Calculated properties

At the r2SCAN meta-GGA level, Hf2BBi (P63/mmc) shows a plasma frequency of 4.81 eV, a rms Fermi velocity of 5.86 ×10⁵ m/s, a resistivity times mean free path of 13.8 ×10⁻¹⁶ Ω m², a lowest plasma frequency of 3.97 eV, a highest plasma frequency of 5.17 eV and a resistivity times mean free path along best axis of 12.8 ×10⁻¹⁶ Ω m².
According to r2SCAN meta-GGA, ordered Sr0.5Ca0.5MgSn (P3m1, #156) has a plasma frequency of 1.14 eV, a rms Fermi velocity of 4.28 ×10⁵ m/s, a resistivity times mean free path of 169 ×10⁻¹⁶ Ω m², a lowest plasma frequency of 1.12 eV, a highest plasma frequency of 1.15 eV and a resistivity times mean free path along best axis of 165 ×10⁻¹⁶ Ω m².
According to r2SCAN meta-GGA, Y3Mg3PdCuGa (P-6, #174) has a plasma frequency of 3.59 eV, a rms Fermi velocity of 3.53 ×10⁵ m/s, a resistivity times mean free path of 15.4 ×10⁻¹⁶ Ω m², a lowest plasma frequency of 2.76 eV, a highest plasma frequency of 4.84 eV and a resistivity times mean free path along best axis of 8.89 ×10⁻¹⁶ Ω m².
At the r2SCAN meta-GGA level, Ba4RhPd (P2_1/c, #14) shows a plasma frequency of 1.92 eV, a rms Fermi velocity of 2.80 ×10⁵ m/s, a resistivity times mean free path of 41.4 ×10⁻¹⁶ Ω m², a lowest plasma frequency of 1.73 eV, a highest plasma frequency of 2.16 eV and a resistivity times mean free path along best axis of 28.8 ×10⁻¹⁶ Ω m².
According to r2SCAN meta-GGA, MgHf2Zr3 (P4/mmm, #123) has a plasma frequency of 3.88 eV, a rms Fermi velocity of 3.59 ×10⁵ m/s, a resistivity times mean free path of 12.8 ×10⁻¹⁶ Ω m², a lowest plasma frequency of 2.94 eV, a highest plasma frequency of 4.27 eV and a resistivity times mean free path along best axis of 10.3 ×10⁻¹⁶ Ω m².
According to r2SCAN meta-GGA, Ca2Rh4Ga3Ge (P-4m2, #115) has a plasma frequency of 3.75 eV, a rms Fermi velocity of 5.08 ×10⁵ m/s, a resistivity times mean free path of 18.6 ×10⁻¹⁶ Ω m², a lowest plasma frequency of 2.87 eV, a highest plasma frequency of 4.12 eV and a resistivity times mean free path along best axis of 15.8 ×10⁻¹⁶ Ω m².
According to r2SCAN meta-GGA, Sc2ZrGa9 (P4/mmm, #123) has a plasma frequency of 6.24 eV, a rms Fermi velocity of 8.51 ×10⁵ m/s, a resistivity times mean free path of 11.7 ×10⁻¹⁶ Ω m², a lowest plasma frequency of 6.19 eV, a highest plasma frequency of 6.26 eV and a resistivity times mean free path along best axis of 11.5 ×10⁻¹⁶ Ω m².
At the r2SCAN meta-GGA level, Ru2PtGa3 (Cmmm) shows a plasma frequency of 4.97 eV, a rms Fermi velocity of 7.98 ×10⁵ m/s, a resistivity times mean free path of 16.4 ×10⁻¹⁶ Ω m², a lowest plasma frequency of 4.37 eV, a highest plasma frequency of 5.55 eV and a resistivity times mean free path along best axis of 13.4 ×10⁻¹⁶ Ω m².
At the r2SCAN+rVV10 level, Rb2Sc2Bi2S (I4/mmm, #139) shows a plasma frequency of 1.26 eV, a rms Fermi velocity of 3.14 ×10⁵ m/s, a resistivity times mean free path of 102 ×10⁻¹⁶ Ω m², a lowest plasma frequency of 1.04 eV, a highest plasma frequency of 1.36 eV and a resistivity times mean free path along best axis of 92.1 ×10⁻¹⁶ Ω m².
According to r2SCAN meta-GGA, Pt7Cu2 (P-31m, #162) has a plasma frequency of 5.99 eV, a rms Fermi velocity of 4.82 ×10⁵ m/s, a resistivity times mean free path of 7.49 ×10⁻¹⁶ Ω m², a lowest plasma frequency of 5.48 eV, a highest plasma frequency of 6.23 eV and a resistivity times mean free path along best axis of 7.22 ×10⁻¹⁶ Ω m².
According to r2SCAN meta-GGA, YMn2Se4 (Cmcm, #63) has a plasma frequency of 1.98 eV, a rms Fermi velocity of 3.39 ×10⁵ m/s, a resistivity times mean free path of 45.9 ×10⁻¹⁶ Ω m², a lowest plasma frequency of 1.63 eV, a highest plasma frequency of 2.23 eV and a resistivity times mean free path along best axis of 38.3 ×10⁻¹⁶ Ω m².
According to r2SCAN meta-GGA, Y2RuPt3Si4 (P-4m2, #115) has a plasma frequency of 3.95 eV, a rms Fermi velocity of 5.97 ×10⁵ m/s, a resistivity times mean free path of 19.2 ×10⁻¹⁶ Ω m², a lowest plasma frequency of 1.99 eV, a highest plasma frequency of 4.63 eV and a resistivity times mean free path along best axis of 14.0 ×10⁻¹⁶ Ω m².
According to r2SCAN meta-GGA, NbCrAlC (P63mc) has a plasma frequency of 1.86 eV, a rms Fermi velocity of 2.29 ×10⁵ m/s, a resistivity times mean free path of 36.3 ×10⁻¹⁶ Ω m², a lowest plasma frequency of 1.35 eV, a highest plasma frequency of 2.06 eV and a resistivity times mean free path along best axis of 30.9 ×10⁻¹⁶ Ω m².
At the r2SCAN meta-GGA level, Zr5Ge3 (P63/mcm) shows a plasma frequency of 2.79 eV, a rms Fermi velocity of 3.77 ×10⁵ m/s, a resistivity times mean free path of 25.3 ×10⁻¹⁶ Ω m², a lowest plasma frequency of 2.43 eV, a highest plasma frequency of 3.39 eV and a resistivity times mean free path along best axis of 18.2 ×10⁻¹⁶ Ω m².
According to r2SCAN+rVV10, Y4SiTeSe2 (P2/m, #10) has a plasma frequency of 3.78 eV, a rms Fermi velocity of 6.43 ×10⁵ m/s, a resistivity times mean free path of 23.3 ×10⁻¹⁶ Ω m², a lowest plasma frequency of 3.11 eV, a highest plasma frequency of 4.26 eV and a resistivity times mean free path along best axis of 18.9 ×10⁻¹⁶ Ω m².
At the r2SCAN meta-GGA level, Ca3In2 (P4_2/mnm, #136) shows a plasma frequency of 2.08 eV, a rms Fermi velocity of 2.97 ×10⁵ m/s, a resistivity times mean free path of 36.3 ×10⁻¹⁶ Ω m², a lowest plasma frequency of 1.86 eV, a highest plasma frequency of 2.45 eV and a resistivity times mean free path along best axis of 26.4 ×10⁻¹⁶ Ω m².
According to r2SCAN meta-GGA, Ca2GaSn4 (I4/mmm, #139) has a plasma frequency of 5.35 eV, a rms Fermi velocity of 7.27 ×10⁵ m/s, a resistivity times mean free path of 14.0 ×10⁻¹⁶ Ω m², a lowest plasma frequency of 3.45 eV, a highest plasma frequency of 6.08 eV and a resistivity times mean free path along best axis of 11.7 ×10⁻¹⁶ Ω m².
At the r2SCAN meta-GGA level, CaMg3Ag (Cmmm) shows a plasma frequency of 5.23 eV, a rms Fermi velocity of 7.52 ×10⁵ m/s, a resistivity times mean free path of 14.3 ×10⁻¹⁶ Ω m², a lowest plasma frequency of 4.35 eV, a highest plasma frequency of 5.82 eV and a resistivity times mean free path along best axis of 12.4 ×10⁻¹⁶ Ω m².
At the r2SCAN+rVV10 level, CaLaBi (I4/mmm, #139) shows a plasma frequency of 2.23 eV, a rms Fermi velocity of 3.73 ×10⁵ m/s, a resistivity times mean free path of 37.4 ×10⁻¹⁶ Ω m², a lowest plasma frequency of 0.96 eV, a highest plasma frequency of 2.65 eV and a resistivity times mean free path along best axis of 26.4 ×10⁻¹⁶ Ω m².
According to r2SCAN meta-GGA, ErNiB4 (I4/mmm) has a plasma frequency of 2.82 eV, a rms Fermi velocity of 3.33 ×10⁵ m/s, a resistivity times mean free path of 22.4 ×10⁻¹⁶ Ω m², a lowest plasma frequency of 2.79 eV, a highest plasma frequency of 2.88 eV and a resistivity times mean free path along best axis of 21.6 ×10⁻¹⁶ Ω m².
At the r2SCAN meta-GGA level, Pd2InTe (P2_1/c, #14) shows a plasma frequency of 3.09 eV, a rms Fermi velocity of 5.27 ×10⁵ m/s, a resistivity times mean free path of 28.6 ×10⁻¹⁶ Ω m², a lowest plasma frequency of 2.47 eV, a highest plasma frequency of 3.98 eV and a resistivity times mean free path along best axis of 18.5 ×10⁻¹⁶ Ω m².
At the r2SCAN meta-GGA level, Cu15Zn4Si (P4/mmm) shows a plasma frequency of 7.45 eV, a rms Fermi velocity of 9.43 ×10⁵ m/s, a resistivity times mean free path of 8.64 ×10⁻¹⁶ Ω m², a lowest plasma frequency of 7.13 eV, a highest plasma frequency of 7.61 eV and a resistivity times mean free path along best axis of 8.23 ×10⁻¹⁶ Ω m².
At the r2SCAN meta-GGA level, PaRuIn (C2/m, #12) shows a plasma frequency of 2.58 eV, a rms Fermi velocity of 3.08 ×10⁵ m/s, a resistivity times mean free path of 23.7 ×10⁻¹⁶ Ω m², a lowest plasma frequency of 1.79 eV, a highest plasma frequency of 2.95 eV and a resistivity times mean free path along best axis of 17.8 ×10⁻¹⁶ Ω m².
At the r2SCAN meta-GGA level, LaFeIn2 (Cmcm) shows a plasma frequency of 2.10 eV, a rms Fermi velocity of 2.89 ×10⁵ m/s, a resistivity times mean free path of 35.3 ×10⁻¹⁶ Ω m², a lowest plasma frequency of 1.31 eV, a highest plasma frequency of 2.57 eV and a resistivity times mean free path along best axis of 25.1 ×10⁻¹⁶ Ω m².